[PBE] tetragonal Ag1 Al1 O6 Ti2 (#123): unit cell volume (Z = 1) = 113.0 Å³
[r2SCAN] wolframite-type GaNbO₄: unit cell volume = 127.7 Å³, number of atoms in the cell = 12
[r2SCAN] tetragonal Mn1 N5 Ti4 (#87): unit cell volume = 190.6 Å³, number of atoms in the cell = 20, volume per atom = 9.530 Å³
[PET-OMat-S (machine-learned potential)] InGaPAs (Pm): unit cell volume = 200.0 Å³, number of atoms in the cell = 8
[TPSS] cubic Ge1 Mg3 O1 (#221): unit cell volume = 75.87 Å³, number of atoms in the cell = 5
[r2SCAN+D3(BJ)] BaTiS4 (C2/c): unit cell volume (24 atoms) = 657.2 Å³
[SCAN] cubic CsPbCl₃: unit cell volume (Z = 1) = 180.0 Å³
[r2SCAN] triclinic La3 O24 Ru4 Sr5 Ta4 (#1): unit cell volume = 509.6 Å³, number of atoms in the cell = 40
[r2SCANh] orthorhombic O6 Po1 Ti2 (#62): unit cell volume (36 atoms) = 413.6 Å³
[r2SCAN] orthorhombic B1 Ni4 Si1 (#62): unit cell volume = 232.8 Å³, number of formula units Z = 4, volume per atom = 9.700 Å³
[MACE-MPA-0 (machine-learned potential)] trigonal Fe3 Ni1 Pt1 Ru1 (#156) (remark: not the ground state): unit cell volume = 77.96 Å³, number of atoms in the cell = 6
[r2SCAN] rhombohedral Hg2 S1 Se4 Zn3 (#160): unit cell volume (hexagonal axes) = 738.9 Å³, number of atoms in the cell = 30
[r2SCAN] UPu5P6 (C2/m): unit cell volume (24 atoms) = 565.9 Å³
[LDA] rhombohedral Au1 Ba1 Pd2 (#166): unit cell volume (hexagonal axes) = 276.8 Å³, number of formula units Z = 3
[PBEsol] CoPdZnO4 (Imma): unit cell volume (28 atoms) = 291.1 Å³
[SevenNet-l3i5 (machine-learned potential)] orthorhombic Cd1 Cs1 La1 Te3 (#63): unit cell volume (24 atoms) = 1004 Å³, volume per atom = 41.82 Å³
[PBEsol] monoclinic Hf2 N3 V1 (#11): unit cell volume (Z = 2) = 126.0 Å³, volume per atom = 10.50 Å³
[GFN1-xTB (tight binding)] HfTi3O8 (C222): unit cell volume = 257.7 Å³, number of atoms in the cell = 24
[r2SCAN] KP2N3F2 (P-6): unit cell volume = 367.7 Å³, number of atoms in the cell = 24
[PBE+D3(BJ)] AsSbSeTe2 (R3m): unit cell volume (hexagonal axes) = 412.4 Å³, number of formula units Z = 3, volume per atom = 27.49 Å³
[LDA] Sb (P4/mmm): unit cell volume (1 atom) = 28.39 Å³, volume per atom = 28.39 Å³
[r2SCAN] Ta2MoCrN4 (P-6m2): unit cell volume (8 atoms) = 79.15 Å³, volume per atom = 9.894 Å³
[PBEsol] orthorhombic Al1 Hf4 In1 Nb4 (#65): unit cell volume = 384.0 Å³, number of formula units Z = 2
[PBEsol] triclinic LiC₂HO₂ (#2): unit cell volume = 116.4 Å³, number of atoms in the cell = 12